Calculated properties

Calculations on Ti3AlB4 [Pmmm] with DFT (r2SCAN) yield an energy above hull of 38 meV/atom, a cohesive energy of 6.21 eV/atom, a states at Fermi level of 0.35 per eV per atom, an unenhanced Sommerfeld coefficient of 6.56 mJ/(mol K²) and a density of 4.33 g/cm³. With DFT (r2SCAN), we obtain for Y2Al [Cmcm] an energy above hull of 47 meV/atom, a cohesive energy of 4.23 eV/atom, a states at Fermi level of 0.80 per eV per atom, an unenhanced Sommerfeld coefficient of 5.70 mJ/(mol K²) and a density of 4.26 g/cm³. In the lab, Y2Al (Pnma) shows a density of 4.344 g/cm³ (X-ray density).